Q: What does optB88-vdW give for TiHfNiAu in P4mm?
A: The unit cell volume (4 atoms) is 66.11 Å³.

Q: What does r2SCAN+U give for Na2Ni2B12O21 in C2/c?
A: The unit cell volume is 1450 Å³ and the number of atoms in the cell is 148.

Q: What does HSE06 give for HfVO4 in C2/m?
A: The unit cell volume (24 atoms) is 308.5 Å³.

Q: What does r2SCAN give for YOsSi in Pnma?
A: The unit cell volume is 214.6 Å³, the number of formula units Z is 4 and the volume per atom is 17.88 Å³.

Task: estimate the r2SCAN+rVV10 result for WTlOBr4 in C2/m.
Answer: unit cell volume 364.2 Å³ and number of atoms in the cell 14

Q: What does PET-OMAD-S (machine-learned potential) give for Cd4Hg2STe5 in P3m1?
A: The unit cell volume is 393.2 Å³ and the number of formula units Z is 1.

Q: What does SCAN give for rock-salt YN?
A: The unit cell volume (Z = 4) is 117.0 Å³.

Q: What does rVV10 give for TaCo2 in Fd-3m?
A: The unit cell volume is 308.9 Å³ and the number of atoms in the cell is 24.

Q: What does PET-MAD-S 1.6 (machine-learned potential) give for PdSe in P63/mmc?
A: The unit cell volume is 74.15 Å³, the number of formula units Z is 2 and the volume per atom is 18.54 Å³.

Q: What does PET-OMAD-S (machine-learned potential) give for Cd3PbS3Te in P3m1?
A: The unit cell volume (8 atoms) is 234.4 Å³.

Task: estimate the PBEsol result for Rb2CaMgSb2 in I4mm.
Answer: unit cell volume (48 atoms) 1748 Å³ and volume per atom 36.42 Å³

Task: estimate the r2SCAN+rVV10 result for DyBiSbAsSe6 in P21/m.
Answer: unit cell volume (Z = 2) 529.0 Å³